Simulation summary

## spinel NiCo2S4
RPBE results
unit cell volume: 835.1 Å³
number of formula units Z: 8

## zirconium tantalum silicide (ZrTaSi) in I4/mmm
r2SCAN meta-GGA results
unit cell volume (Z = 4): 217.8 Å³